First-principles data

Crystal	Symmetry	Method	Remark	Result	measured
N₅Ti₈	R3̄m	r²SCAN, harmonic	-	ω_upper/ω_lower of the lowest phonon gap (r2SCAN, 1 if none) 1.21; DFT-r2SCAN zero point energy 69.9 meV atom⁻¹; S_vib(298 K, r2SCAN) 212 J/(mol K)	-
AlInMg₄Pt₂	P6̄m2	r2SCAN	-	distance to the convex hull 34 meV atom⁻¹; cohesive energy E_c 3.69 eV atom⁻¹; electronic DOS g(E_F) 0.30 per eV per atom; bare linear specific-heat coefficient γ_b 5.60 mJ/(mol K²); D_calc 6.98 g/cc; spin-orbit-corrected formation energy per atom -0.652 eV atom⁻¹	-
CoIrO₆Zn	P3̄1c	r²SCAN+U	-	S_vib at 50 K 9.0 J/(mol K); S_vib at 100 K 36.0 J/(mol K); S_vib at 200 K 99.0 J/(mol K); S_vib at 298 K 157.5 J/(mol K); S_vib at 600 K 289.8 J/(mol K); S_vib at 1000 K 397.8 J/(mol K)	-
amorphous Ni80P20	-	r2SCAN	a learned potential made the glass	phonon entropy S_ph (T = 300 K) 3.44 k_B per atom; zero-point energy 40.4 meV atom⁻¹	-
GeTe glass (atomic ratio Ge:Te = 40:60)	-	r²SCAN+rVV10	a learned potential made the glass	phonon entropy S_ph (T = 300 K) 5.62 k_B per atom; zero-point energy 20.2 meV atom⁻¹	-
AgGa₂Mg	C2/c	r2SCAN	-	distance to the convex hull 93 meV atom⁻¹; cohesive energy E_c 2.60 eV atom⁻¹; electronic DOS g(E_F) 0.30 per eV per atom; bare linear specific-heat coefficient γ_b 2.80 mJ/(mol K²); D_calc 6.00 g/cc	-
GaGe₃La₄	Pmm2	r2SCAN	-	distance to the convex hull 40 meV atom⁻¹; cohesive energy E_c 4.67 eV atom⁻¹; electronic DOS g(E_F) 0.46 per eV per atom; bare linear specific-heat coefficient γ_b 8.72 mJ/(mol K²); D_calc 6.41 g/cc	-
OPd₄S₃	I4̄2m	PET-OMAD-S (machine-learned potential)	-	average linear thermal expansion coefficient at 300 K 7.064 ppm/°C; Grüneisen γ(300 K) 0.935; isobaric heat capacity at 300 K 173.76 J/(mol K); S(298.15 K) 217.92 J/(mol K)	-
PdPt	P6̄m2	PET-OMAD-S (machine-learned potential)	-	S(298.15 K) 78.16 J/(mol K)	-
zinc-blende GaAs	F-43m	r2SCAN	-	average linear thermal expansion coefficient at 300 K 6.279 ppm/°C; Grüneisen γ(300 K) 0.811; isobaric heat capacity at 300 K 46.58 J/(mol K); S(298.15 K) 64.26 J/(mol K)	linear thermal expansion coefficient = 5.9 10⁻⁶/K (zincblende, 300 K), Grüneisen parameter = 0.75 (high-temperature value, thermal expansion), heat capacity = 50.6 J/(mol K) (zincblende, 300 K), standard entropy = 64.2 J/(mol K) (298 K)
Ba₃CaSr₃	P6₃/m	r2SCAN	-	distance to the convex hull 0.0 meV atom⁻¹; cohesive energy E_c 1.98 eV atom⁻¹; electronic DOS g(E_F) 0.36 per eV per atom; bare linear specific-heat coefficient γ_b 6.02 mJ/(mol K²); D_calc 2.91 g/cc	-
BP₂Rb₃	C2/c	r²SCAN+rVV10	-	C_V at 50 K 72.6 J/(mol K); C_V at 100 K 103.8 J/(mol K); C_V at 200 K 124.8 J/(mol K); C_V at 298 K 133.2 J/(mol K); C_V at 600 K 143.4 J/(mol K); C_V at 1000 K 147.0 J/(mol K)	-